Co2Si (Pnma, #62); PBEsol+DMFT at 600 K with a fixed double counting; magnetic-ion contribution to the states at the poorer edge of the DMFT gap (0 if there is no gap or a wide band sets it) 0.00 %; DMFT average long-lived local moment per Co atom 0.25 μB
Ba2ZrPbO6 (Fm-3m), +0.5% uniaxial strain along [111]; PBEsol0; calculated minimum direct band gap 4.567 eV